Computed values

compound  space group  method  surface energy [J/m^2]
Ga4SnSb2Te(001) slab  No. 121  r²SCAN  0.7